Computed values

Compound & Space group & Functional & Result \\
\hline
tetragonal ordered LiPd$_2$Ge$_{0.5}$Si$_{0.5}$ & P4/mmm & r2SCAN+rVV10 & cell volume (8 atoms) 105.3 Å³; volume per atom 13.16 Å³ \\
triclinic Be1 O6 V2 & P-1 & r2SCAN+U & cell volume (36 atoms) 565.9 Å³ \\
triclinic Co1 Ni1 Pd2 Sb8 & P-1 & SevenNet-0 (machine-learned potential) & cell volume (Z = 1) 265.8 Å³ \\
orthorhombic Ag2 Fe1 Mg1 & Pmma & r²SCAN & cell volume (48 atoms) 779.5 Å³; volume per atom 16.24 Å³ \\
hexagonal Hg1 S2 Zn1 & P6$_3$mc & Stillinger-Weber (force field) & cell volume 357.0 Å³; number of formula units Z 4; volume per atom 22.31 Å³ \\
YPdPt2 & P4/mmm & r²SCAN & cell volume (4 atoms) 68.76 Å³ \\
trigonal O3 Pb2 Zn1 & P-3m1 & sX-LDA & cell volume (6 atoms) 84.53 Å³ \\
Pt2Si3 & P-4c2 & GGA-PBEsol & cell volume 305.9 Å³; number of formula units Z 4 \\
orthorhombic O3 Pb1 Sn1 & Amm2 & GGA-PBE & cell volume (10 atoms) 143.5 Å³ \\
tetragonal Se4 Te1 Zn5 & I-4m2 & GGA-PBEsol & cell volume 469.3 Å³; number of formula units Z 2 \\
orthorhombic Ge1 Ni1 Ru1 Si1 Sr1 & C222$_1$ & PET-OMat-S (machine-learned potential) & cell volume 363.8 Å³; number of atoms in the cell 20 \\
cubic Ba2 Fe1 O6 Pt1 & Fm-3m & r2SCAN+U & cell volume (Z = 4) 522.0 Å³ \\
hexagonal Ba1 H6 Ni1 Zn1 & P-6m2 & r²SCAN & cell volume (9 atoms) 92.22 Å³; volume per atom 10.25 Å³ \\
Y4BBr5 & C2/m & r²SCAN & cell volume (Z = 2) 550.0 Å³ \\
Hf2FeCoNi2GaAl & Pmm2 & r²SCAN & cell volume 109.9 Å³; number of atoms in the cell 8 \\
tetragonal Al1 In2 N4 Sc1 & I-4 & GGA-PBEsol & cell volume 219.6 Å³; number of formula units Z 2 \\
orthorhombic Ca1 O4 Te1 & Pbcn & r²SCAN & cell volume 332.4 Å³; number of formula units Z 4 \\
rhombohedral Sc1 Se3 Y1 & R3 & r2SCAN+rVV10 & cell volume (hexagonal axes) 797.1 Å³; number of formula units Z 6 \\
monoclinic Mg1 Se3 Zn2 & Cc & r²SCAN & cell volume 573.4 Å³; number of atoms in the cell 24; volume per atom 23.89 Å³ \\
hexagonal Cu1 Ge1 Nd1 & P6$_3$/mmc & r²SCAN & cell volume (Z = 2) 124.6 Å³ \\
KSbO2S & P4mm & GGA-PBEsol & cell volume 98.49 Å³; number of atoms in the cell 5 \\
Pd2As & Cmc21 & r²SCAN & cell volume (Z = 8) 375.6 Å³ \\
Ba2PdO2F2 & I4/mmm & r²SCAN & cell volume 242.5 Å³; number of formula units Z 2 \\
Li2ScSbSe4 & P2/m & r²SCAN & cell volume (Z = 1) 176.2 Å³ \\